DFT results

Q: What does PET-OMAD-S (machine-learned potential) give for CuPt-ordered GaInAs2 (space group R3m)?
A: The cell volume (hexagonal axes) is 306.2 Å³ and the number of atoms in the cell is 12.

Q: What does r²SCAN give for GaPt2CaSr (space group C2)?
A: The conventional cell volume (Z = 2) is 224.4 Å³.

Task: estimate the GGA-PBEsol result for Sr2CuPAs (space group Cmc21).
Answer: unit-cell volume 509.2 Å³ and number of formula units Z 4

Task: estimate the r2SCAN+U result for Li4Co3FeP4O16 (space group Pm).
Answer: unit cell volume (Z = 1) 285.3 Å³

Task: estimate the r²SCAN result for Na2Li2Zn15 (space group R-3m).
Answer: volume of the conventional unit cell (hexagonal axes) 897.2 Å³ and number of atoms in the cell 57

Q: What does r²SCAN give for Ti3Ge2N4 (space group P6_3/mmc)?
A: The unit cell volume (Z = 2) is 202.9 Å³.

Q: What does GGA-PBE give for Zr3Hf2N5 (space group R-3m)?
A: The unit-cell volume (hexagonal axes, 30 atoms) is 359.4 Å³.

Q: What does MACE-MPA-0 (machine-learned potential) give for CuAg2AsTe4 (space group I-4)?
A: The unit cell volume is 490.5 Å³ and the number of formula units Z is 2.